Computed values

At the r²SCAN level, Ru₄Hf₃Sc (Pmmm) shows a hull distance of 0.0 meV/atom, a cohesive energy of 6.87 eV per atom, a DOS at E_F of 0.22 per eV per atom, a bare Sommerfeld coefficient of 4.16 mJ/(mol K²), a density of 12.23 g cm⁻³ and a formation energy with SOC of -0.842 eV per atom.

At the r²SCAN level, Ag₂Ca₃Ge₃ (Cmcm) shows a hull distance of 34 meV/atom, a cohesive energy of 3.51 eV per atom, a DOS at E_F of 0.37 per eV per atom, a bare Sommerfeld coefficient of 7.04 mJ/(mol K²) and a density of 5.12 g cm⁻³.

At the r²SCAN level, Ni2PdZn8 (Cmmm) shows a hull distance of 69 meV/atom, a cohesive energy of 2.49 eV per atom, a DOS at E_F of 0.36 per eV per atom, a bare Sommerfeld coefficient of 9.5 mJ/(mol K²) and a density of 8.23 g cm⁻³.

According to r²SCAN, AgRuP (P4/nmm) has a hull distance of 64 meV/atom, a cohesive energy of 4.54 eV per atom, a DOS at E_F of 0.17 per eV per atom, a bare Sommerfeld coefficient of 1.20 mJ/(mol K²) and a density of 8.48 g cm⁻³.